Simulation summary

rock-salt NaBr (space group Fm3̄m, #225) / PBEsol, at 300 K with vibrations, on the crystal relaxed again in that / cell volume: 216.6 Å³ / number of formula units Z: 4
hexagonal ZrCrN₂ (space group P6̄m2, #187) / AM05 / cell volume: 40.02 Å³ / number of atoms in the cell: 4